| Formula | Space group | Method | ε_1 at 633 nm | Dielectric loss factor ε″ at 633 nm wavelength |
|---|---|---|---|---|
| Hf₅CuPb₃ intermetallic | #193 | r2SCAN meta-GGA | 7.6 | 17 |
| Nb₁₂Al₃Sn intermetallic | #47 | r2SCAN meta-GGA | -0.36 | 28 |
| Sc₄Ni₂AlGe₄ (scandium nickel aluminum germanide) | #12 | r2SCAN meta-GGA | 5.9 | 19 |
| SrZnSb2 | I4/mmm | r2SCAN+rVV10 | 7.2 | 4.2 |
| ScW₂Mo₈ intermetallic | #12 | r2SCAN meta-GGA | -1.7 | 31 |
| SrPt4In | F-43m | r2SCAN meta-GGA | 4.6 | 29 |
| L21 ScCo₂Ge | - | r2SCAN meta-GGA | 14 | 18 |
| CaIn2Ga | P4/mmm | r2SCAN meta-GGA | -27 | 16 |